Computed values

Na<sub>4</sub>GaBr<sub>5</sub> (space group C2/m)
functional: PBEsol
volume of the unit cell (Z = 2): 534.7 Å³

AgPd(IO3)3 (space group P-1)
functional: HSEsol
unit cell volume: 431.8 Å³
number of formula units Z: 2
volume per atom: 15.42 Å³

double perovskite Sr2AlTaO6 (space group Fm-3m)
functional: HSE06
unit-cell volume: 471.8 Å³
number of formula units Z: 4

GeMo<sub>2</sub>Te<sub>4</sub>Cl<sub>2</sub> (space group P-3m1)
functional: rev-vdW-DF2
cell volume (9 atoms): 230.9 Å³